Computed values

Q: What does r2SCAN meta-GGA give for SrPd₄As₂ in #65?
A: The logarithmic mean energy of the phonons that couple in r2SCAN is 7.4 meV, the London penetration depth without defects in r2SCAN is 62 nm, the coherence length without defects in r2SCAN is 168 nm, the spread of the superconducting gap over the Fermi surface in r2SCAN is 72 % and the product of λ and the phonons' mean square energy in r2SCAN is 90 meV².

Q: What does r2SCAN meta-GGA give for La3Pd7Ge4 in C2/m?
A: The logarithmic mean energy of the phonons that couple in r2SCAN is 10.1 meV, the London penetration depth without defects in r2SCAN is 90 nm, the coherence length without defects in r2SCAN is 350 nm and the product of λ and the phonons' mean square energy in r2SCAN is 81 meV².

Task: estimate the r2SCAN meta-GGA result for CaNiBN in #129.
Answer: logarithmic mean energy of the phonons that couple in r2SCAN 37.3 meV, London penetration depth without defects in r2SCAN 96 nm, coherence length without defects in r2SCAN 1471 nm and product of λ and the phonons' mean square energy in r2SCAN 930 meV²

Q: What does r2SCAN meta-GGA give for rhombohedral LaCuO₃?
A: The logarithmic mean energy of the phonons that couple in r2SCAN is 31.1 meV, the London penetration depth without defects in r2SCAN is 56 nm, the coherence length without defects in r2SCAN is 988 nm, the product of λ and the phonons' mean square energy in r2SCAN is 673 meV² and the thermodynamic critical field at 0 K is 5 mT.